First-principles data

Nb1 Sc1 Zr6 (P6̄m2) by PET-OMat-S (machine-learned potential) → polycrystalline shear modulus in the Voigt-Reuss-Hill approximation 34.19 GPa, E_Hill 91.26 GPa, elastic constant C11 136.1 GPa, elastic constant C12 68.73 GPa, elastic constant C13 62.51 GPa, elastic constant C33 171.9 GPa
Ga1 Pt2 Si1 Y1 (P4/nmm) by PET-OMAD-S (machine-learned potential) → polycrystalline shear modulus in the Voigt-Reuss-Hill approximation 28.24 GPa, E_Hill 79.36 GPa, elastic constant C11 167.0 GPa, elastic constant C12 105.1 GPa, elastic constant C13 137.4 GPa, elastic constant C33 185.6 GPa